Q: What does r²SCAN give for La₂TeF₄ (#166)?
A: The bulk modulus is 91 GPa.

Task: estimate the PBEsol result for GaPt₂Hf₂Sb (#122).
Answer: bulk modulus 154 GPa

Q: What does r²SCAN give for IrO₃ (#182)?
A: The bulk modulus is 195 GPa.

Task: estimate the r²SCAN result for CrPtLaO₆ (#163).
Answer: bulk modulus 151 GPa

Q: What does PBEsol give for PtNaPS₄ (#140)?
A: The bulk modulus is 24 GPa.

Q: What does r²SCAN give for CuPtZr (#107)?
A: The bulk modulus is 169 GPa.

Task: estimate the r²SCAN+U result for TcTi₂Mn₃O₉ (#158).
Answer: bulk modulus 187 GPa

Q: What does r²SCAN give for GaFe₄Mn (#164)?
A: The bulk modulus is 122 GPa.

Task: estimate the r²SCAN+rVV10 result for Sc₂SeTe₂ (#166).
Answer: bulk modulus 33 GPa

Task: estimate the r²SCAN result for Ba2GaHP4O14 (P-1).
Answer: bulk modulus 66 GPa

Task: estimate the r²SCAN result for Cu₂PdLa₂ (#12).
Answer: bulk modulus 62 GPa

Task: estimate the r²SCAN+rVV10 result for orthorhombic SiP₂ (#62).
Answer: bulk modulus 32 GPa
Experimentally, SiP2 (phase not stated) has a bulk modulus of 128.4 GPa (298 K).